Q: What does r²SCAN+rVV10 give for Cs3AuCl (P21/m, No. 11)?
A: The electron population outside the atomic regions per formula unit is 0.12.

Task: estimate the r²SCAN result for La4O3Br4 (Pmm2, No. 25).
Answer: electron population outside the atomic regions per formula unit 0.20

Q: What does r²SCAN give for BaSr2CaRh (P4/mmm, No. 123)?
A: The electron population outside the atomic regions per formula unit is 0.14.

Q: What does r²SCAN give for IrBe5 (F-43m, No. 216)?
A: The electron population outside the atomic regions per formula unit is 2.69.

Q: What does r²SCAN give for Sr5Pt2Au (I4/mcm)?
A: The electron population outside the atomic regions per formula unit is 0.06.

Task: estimate the r²SCAN result for Ba5Sr2Au (Cmc21, No. 36).
Answer: electron population outside the atomic regions per formula unit 0.08

Q: What does r²SCAN give for Mg14MnCu (P-6m2, No. 187)?
A: The electron population outside the atomic regions per formula unit is 1.57.

Q: What does r²SCAN give for Ba5SrGa4 (C2/m, No. 12)?
A: The electron population outside the atomic regions per formula unit is 0.26.

Task: estimate the r²SCAN result for LaMg4 (Immm, No. 71).
Answer: electron population outside the atomic regions per formula unit 0.27

Q: What does r²SCAN give for Mg14ZrAl (P-6m2, No. 187)?
A: The electron population outside the atomic regions per formula unit is 0.25.